Crystal  Space group  Functional  Energy liberated by reaction with solid Al [eV per Al atom]  First-step mass gain due to Al uptake [%]
tetragonal Y2InAs2  P4/nmm, tetragonal  DFT (r2SCAN)  0.00  0.0